Simulation summary

a Zr2Te(001) slab (C2/m) was studied in r2SCAN meta-GGA (remark: on (001), with the saddle 0.17 eV below the gas), where its DFT-r2SCAN reaction barrier for H2O dissociation starting from the free molecule and clean surface equals 0.00 eV. an Au5Ta6C4(0001) slab (R-3m) was studied in r2SCAN meta-GGA (remark: on (0001), next to Au), where its DFT-r2SCAN reaction barrier for H2O dissociation starting from the free molecule and clean surface equals 1.40 eV, its energy barrier for H2O dissociation from the molecularly adsorbed state (r²SCAN) equals 1.64 eV, its r2SCAN transition-state energy for H2O dissociation equals 1.40 eV and its energy of dissociatively adsorbed H2O with adjacent fragments, using the r²SCAN functional equals 1.09 eV.